First-principles data

formula & space group & functional & result \\
\hline
Cs3TaSnSb4 & P21 & r2SCAN & unit cell volume (Z = 2) 824.4 Å³; volume per atom 45.80 Å³ \\
CaPbSe2 & Cmmm & rev-vdW-DF2 & unit cell volume (Z = 2) 228.0 Å³ \\
magnesium selenide & Cmc21 & r2SCAN & unit cell volume (8 atoms) 209.5 Å³ \\
InGaS2 & C2/c & MACE-MPA-0 (machine-learned potential) & unit cell volume 424.4 Å³; number of formula units Z 4; volume per atom 26.53 Å³ \\